{"compound": "Ba3Zn2Sn7", "space_group": "Cmmm", "method": "r²SCAN", "ħω_p [eV]": 3.25, "rms Fermi velocity ⟨v_F²⟩^(1/2) [×10⁵ m/s]": 5.73, "λ × ρ_0 [×10⁻¹⁶ Ω m²]": 29.4, "minimum plasma frequency [eV]": 2.35, "maximum plasma frequency [eV]": 3.72, "figure of merit ρλ along the optimal transport axis [×10⁻¹⁶ Ω m²]": 23.4}
{"compound": "Mg1 Y1", "space_group": "Pm-3m, No. 221", "system": "on the lattice of MgLa", "method": "TPSS", "electronic density of states near the Fermi level (within about 0.2 eV) [states/eV per atom]": 1.309, "Fermi-surface average of v_F [10⁵ m/s]": 3.087}
{"compound": "S3 Se5", "space_group": "P1, No. 1", "system": "at 2 GPa", "method": "rVV10", "lowest zone-centre optic mode frequency (negative when imaginary) [cm-1]": 30.77}
{"compound": "TiWN3", "space_group": "Cmcm", "method": "r²SCAN", "crystal density [g cm⁻³]": 8.21, "cohesive energy [eV/atom]": 6.32, "DOS(E_F) [per eV per atom]": 0.09}
{"compound": "LiLu2NbO6", "space_group": "P21/c", "method": "PBEsol", "remark": "without LO-TO splitting", "ω_max(Γ) [cm-1]": 722}
{"compound": "Gd4Mg3Rh2", "space_group": "P2/m", "method": "r²SCAN", "calculated energy gap [eV]": 0.00}
{"compound": "Ru2AlSi", "space_group": "Fm-3m", "system": "-0.5% uniaxial strain along [110]", "method": "PET-OMat-S (machine-learned potential)", "lowest zone-centre optic mode frequency (negative when imaginary) [cm-1]": 186.1}
{"compound": "Na2Pt(OH)6 (sodium hexahydroxyplatinate)", "space_group": "P-3, No. 147", "system": "hole transport", "method": "HSE06 with spin–orbit coupling", "remark": "The holes are so heavy that they may hop rather than move in bands, which the calculation assumes", "S (300 K, doping 1e+18 cm⁻³) [μV/K]": 795, "S (300 K, doping 1e+19 cm⁻³) [μV/K]": 597, "S (300 K, doping 1e+20 cm⁻³) [μV/K]": 399, "S (300 K, doping 1e+21 cm⁻³) [μV/K]": 203}
{"compound": "Ga5 Sc5 Zn2", "space_group": "Immm, No. 71", "method": "r²SCAN", "nearest-neighbour Zn–Ga distance [Å]": 2.47, "NN Ga–Ga separation [Å]": 2.57, "nearest-neighbour Sc–Ga distance [Å]": 2.76}
{"compound": "Au2 Ge1 Hg1 Te4", "space_group": "I-42m, No. 121", "system": "+0.5% uniaxial strain along [100]", "method": "PBEsol", "electronic density of states near the Fermi level (within about 0.2 eV) [states/eV per atom]": 0.170, "elastic strain energy [meV atom⁻¹]": 0.053, "stress along the uniaxial loading direction (positive for tension) [GPa]": 0.125}
{"compound": "MoMnCo", "space_group": "Imma", "method": "r²SCAN", "stiffness coefficient c44 [GPa]": 162, "stiffness coefficient c55 [GPa]": 153, "stiffness coefficient c66 [GPa]": 126}
{"compound": "Ba5 Mn5 O14", "space_group": "Ama2, No. 40", "method": "HSE06", "calculated direct band gap [eV]": 2.91}
{"compound": "Mg2 N4 Ti1 Zr1", "space_group": "P2/m, No. 10", "method": "r²SCAN", "stiffness coefficient c11 [GPa]": 377, "stiffness coefficient c12 [GPa]": 92.4, "stiffness coefficient c13 [GPa]": 82.9, "stiffness coefficient c22 [GPa]": 464, "stiffness coefficient c23 [GPa]": 82.6, "stiffness coefficient c33 [GPa]": 468}
{"compound": "Al2 La1 Rh1", "system": "thin film exposing the (001) face, about 11 Å thick (on the ordered crystal's own axes), with In for the outermost Al", "method": "r²SCAN", "work function [eV]": 3.98}
{"compound": "Ag2 Ba1 O4", "space_group": "I4_1/a, No. 88", "system": "negative charge carriers (e⁻)", "method": "r2SCAN with spin–orbit coupling", "remark": "The undoped crystal's own electrons and holes change the coefficient by 10 μV/K or more up to 10¹⁹ per cm³ at 900 K, and the second set's often at heavier doping and lower temperature too. Those values hang on the gap, and on giving electrons and holes the same relaxation time. r2SCAN usually makes a gap too narrow; The electrons are so heavy that they may hop rather than move in bands, which the calculation assumes", "S (600 K, doping 1e+18 cm⁻³) [μV/K]": -838, "S (600 K, doping 1e+19 cm⁻³) [μV/K]": -640, "S (600 K, doping 1e+20 cm⁻³) [μV/K]": -442, "S (600 K, doping 1e+21 cm⁻³) [μV/K]": -245}
{"compound": "Ge1 Ni5 Si1", "space_group": "P4/mmm, No. 123", "method": "r²SCAN", "bulk modulus B [GPa]": 203}
{"compound": "Al2 Ba3 In4", "space_group": "C2/m, No. 12", "method": "PBEsol", "electronic density of states near the Fermi level (within about 0.2 eV) [states/eV per atom]": 0.510}
{"compound": "Ni5SiAs", "space_group": "P4/mmm", "system": "-0.5% uniaxial strain along [001]", "method": "r²SCAN", "remark": "without LO-TO splitting", "ω_max(Γ) [cm-1]": 330}
{"compound": "InSiTe3", "space_group": "P-31m", "system": "Re substituting for Si, 25% Re", "method": "r2SCAN+rVV10", "a-axis lattice constant [Å]": 7.090, "cell parameter along the c axis [Å]": 7.213, "⟨d⟩ from the doped site to its 4 NNs [Å]": 2.458, "relative variation of the volume per atom [%]": 0.387}
{"compound": "Sc1 Y3 Zn8", "space_group": "R3m, No. 160", "method": "r²SCAN", "V_zz at the Sc nucleus [×10²¹ V/m²]": -0.04}
{"compound": "Zr3Ga2/Si (110)", "method": "r²SCAN", "interface energy E_int [J/m^2]": 0.35}
{"compound": "Sc2HfZr6", "space_group": "C2/m", "method": "r²SCAN", "remark": "metallic, and in good metals electrons carry most of the heat", "bulk-to-shear modulus ratio": 2.00, "longitudinal speed of sound [km s⁻¹]": 4.70, "transverse acoustic velocity [km s⁻¹]": 2.57, "average sound speed v_avg [km s⁻¹]": 2.87, "Debye temperature θ_D [K]": 298, "minimum lattice thermal conductivity κ_min [W/(m·K)]": 0.67}
{"compound": "GaSe on WTeS", "method": "r2SCAN+rVV10", "interface binding energy [meV/Å²]": 14.90, "van der Waals gap [Å]": 3.456, "interface dipole [eV]": -0.057}
{"compound": "As2 Au1 Cs3 K2", "space_group": "R-3m, No. 166", "method": "SCAN", "calculated minimum direct band gap [eV]": 1.591}
{"compound": "paramontroseite vanadium dioxide", "measured": "density 4 g/cm³ (paramontroseite, orthorhombic)", "method": "r2SCAN+U", "ΔE_hull [meV atom⁻¹]": 55, "crystal density [g cm⁻³]": 4.27}
{"compound": "Li1 S3 Th1 Tl1", "space_group": "Cmcm, No. 63", "method": "HSE06", "calculated direct band gap [eV]": 3.33, "calculated fundamental gap including spin–orbit effects [eV]": 3.02, "calculated minimum vertical band gap in the presence of SOC [eV]": 3.28}
{"compound": "I3 In1 Sn1", "space_group": "C2/m, No. 12", "method": "HSE06", "calculated energy gap [eV]": 2.09}
{"compound": "(213) Ag1 N2 P1 surface", "space_group": "I-42d, No. 122", "method": "r²SCAN", "remark": "may be polar", "surface energy per unit area [J/m^2]": 1.64}
{"compound": "As1 Mn1 O6 Sr2", "space_group": "I4/m, No. 87", "method": "r2SCAN+U", "frequency of the highest phonon mode [cm-1]": 757, "arithmetic mean of the phonon frequencies [cm-1]": 329, "Debye characteristic temperature from the first moment of the phonon spectrum [K]": 630, "largest phonon band gap [cm-1]": 6, "vibrational zero-point energy [meV atom⁻¹]": 61.1, "specific heat at constant volume at 298 K [J/(g K)]": 0.494}
{"compound": "Ge1 Mo1 Si2 Ti4", "space_group": "Imm2, No. 44", "system": "+2.4% biaxial strain in the (001) plane, other dimensions held", "method": "PBEsol", "electronic density of states near the Fermi level (within about 0.2 eV) [states/eV per atom]": 0.648, "elastic strain energy [meV atom⁻¹]": 16.18, "half-trace of the in-plane stress tensor (compression negative) [GPa]": 6.939}
{"compound": "As1 Ba1 Li1", "space_group": "P-6m2, No. 187", "method": "HSE06", "electronic part of the relative permittivity (ε_el)": 7.79, "optical refractive index": 2.79, "linear birefringence": 0.354, "normal-incidence reflectivity from ε_∞": 0.223, "α_el [Å³ per formula unit]": 13.3}
{"compound": "V7Ru", "space_group": "Im-3m", "method": "MACE-MPA-0 (machine-learned potential)", "lowest zone-centre optic mode frequency (negative when imaginary) [cm-1]": 166.8}